DFT results

compound, space group, method, result
TaCr₅N₆, "P-6m2, No. 187", GGA-PBE, volume of the conventional unit cell (12 atoms) 103.5 Å³
TiCuB, "P-3m1, No. 164", r²SCAN, cell volume V (Z = 2) 69.42 Å³
Cs₄Ag₂AsP, "Amm2, No. 38", HSE, cell volume V (16 atoms) 587.8 Å³
CsRbWF₆, "P3m1, No. 156", HSE, cell volume 170.0 Å³; number of formula units Z 1; volume per atom 18.89 Å³
titanium dioxide, "Fd-3m, No. 227", revPBE, cell volume 602.5 Å³; number of atoms in the cell 24
Nb₂MoW, "Imm2, No. 44", GGA-PBEsol, cell volume 130.7 Å³; number of atoms in the cell 8; volume per atom 16.34 Å³
MgZnTe2, P3m1, CHGNet 0.3.0 (machine-learned potential), unit cell volume 382.6 Å³; number of formula units Z 3; volume per atom 31.89 Å³
Zr₃AlTe, "Cmcm, No. 63", PET-OMAD-S (machine-learned potential), unit cell volume (Z = 4) 473.4 Å³
InNb₃O₈, "Cmcm, No. 63", r²SCAN, cell volume (Z = 4) 745.0 Å³
PtCoNi, P3m1, r²SCAN, unit cell volume (Z = 2) 75.47 Å³
TlYF6, Amm2, optB86b-vdW, conventional cell volume (Z = 2) 193.4 Å³
ZrSi₃C₄, "Pmm2, No. 25", rev-vdW-DF2, volume of the conventional unit cell (8 atoms) 109.2 Å³